Calculated properties

According to r²SCAN+rVV10, ordered CdTe₀.₇₅S₀.₂₅ in #31 has a unit cell volume of 511.4 Å³ and a number of atoms in the cell of 16.